* Al5N3PAs in No. 44: DFT-HSE06 atomic volume 14.0 Å3/atom
* TaRh5Zn4 in P4/mmm: DFT-r2SCAN K_0 194 GPa
* SmSbTe in No. 129: r²SCAN+rVV10 formation energy -1.39 eV atom⁻¹
* columbite magnesium metaniobate: DFT-r2SCAN self-trapped electron level depth 1.59 eV, stabilization energy due to electron self-trapping 0.65 eV, self-trapping energy of a metal- or metalloid-centered electron polaron 0.65 eV
* Sc2Fe3Ru in No. 166: DFT-r2SCAN Sc-3d N(E_F) per eV per Sc atom 0.27, Fe-3d N(E_F) per eV per Fe atom 0.38, Ru-4d N(E_F) per eV per Ru atom 0.58
* Mn4AsPo2 in No. 139: DFT-r2SCAN K_0 19 GPa
* Na4EuSi2Se6 in No. 5: r²SCAN+rVV10 shifted to the HSE06 gap refractive index in the long-wavelength limit 2.12, optical permittivity ε_opt 4.48, refractive index at a wavelength of 589 nm 2.21, Δn(λ → ∞) 0.128, birefringence at 589 nm 0.161, photon energy at which the direct absorption coefficient reaches 1 μm⁻¹ 2.68 eV
* orthorhombic bismuth orthotantalate, Mo dopant on a Ta site (Mo_Ta): r²SCAN, against HSE06's band edges donor ionisation energy (E_C − E_D) 1.47 eV, acceptor level position above E_v 3.38 eV, ionisation energy of the defect's deepest level with respect to the closer band edge 1.47 eV
* inverse perovskite Nd3InN: DFT-r2SCAN ħω_p (r²SCAN) 3.20 eV, 300 K resistivity of 8-nm-wide square nanowires calculated with the r²SCAN functional 55.7 μΩ cm, Ziman resistivity ρ_e-ph at T = 77 K (r²SCAN) 5.28 μΩ cm, τ_Drude (300 K, r2SCAN) 15.0 fs, temperature coefficient of resistivity (TCR) due to electron-phonon scattering at 300 K, calculated with r2SCAN 0.373 % per K, resistivity ratio of the least conductive to the most conductive direction at the r2SCAN level 1.00
* K5ThF9 in No. 36: DFT-r2SCAN (remark: signs depend on the cell's orientation) r33 Pockels coefficient -0.49 pm/V, r13 Pockels coefficient 0.45 pm/V, r42 Pockels coefficient 0.19 pm/V, r23 Pockels coefficient 0.05 pm/V, r51 Pockels coefficient 0.01 pm/V
* In8SbAs7 in F-43m: HSE06 with spin–orbit coupling density-of-states mass of conduction electrons 0.014 m_0, effective DOS N_c (T = 300 K) 4.1e+16 per cm³, hole effective mass 0.44 m_0, valence-band density-of-states effective mass 0.59 m_0, valence band effective density of states N_v at 300 K 1.1e+19 per cm³
* Cd2Zn3Ga3 in R32: PET-OMAD-S (machine-learned potential) formation energy 0.08 eV atom⁻¹